Compound & Space group & Functional & Remark & Net moment [μB/formula unit] \\
\hline
Ba2TaWO6 & Fm-3m & r²SCAN & - & 0.00 \\
D019 Ni3In & - & GGA-PBEsol & - & 0.47 \\
SrNi2F6 & C2/m & r²SCAN & another spin order may be lower & 4.00 \\
CeNi2Ge2 & I4/mmm & r²SCAN & - & 0.00 \\